DFT results

| Formula | Space group | System | Theory | Remark | Result |
|---|---|---|---|---|---|
| ferroelectric BaAl₂O₄ | - | oxygen vacancy defect, direct coordinates 0.18 0.68 0.74, Wyckoff symbol 6c | HSE | further charges may be stable | charge-state transition level (+2/0) referenced to the VBM 3.13 eV; charge-state transition level (+2/0) under the CBM 2.68 eV |
| Ta₂VCN₂ | Cm | fixed Ta₂NbCN₂ cell | GGA-PBEsol | - | intrinsic resistivity at 300 K 38.7 uOhm cm |
| MgZn(SO4)2 | P21/c | - | r²SCAN shifted to the HSE06 gap | - | index of refraction along b at a wavelength of 589 nm 1.63; real part of the refractive index for E ∥ a at 589 nm 1.64; refractive index at 589 nm normal to the ab plane 1.65 |
| double perovskite Ca₂ScSbO₆ | - | electrons in the conduction band | HSE06 + SOC | - | absolute Seebeck coefficient S(T = 300 K) at doping level N = 1e+18 cm⁻³ -469 μV K⁻¹; absolute Seebeck coefficient S(T = 300 K) at doping level N = 1e+19 cm⁻³ -277 μV K⁻¹; absolute Seebeck coefficient S(T = 300 K) at doping level N = 1e+20 cm⁻³ -132 μV K⁻¹; absolute Seebeck coefficient S(T = 300 K) at doping level N = 1e+21 cm⁻³ -50 μV K⁻¹ |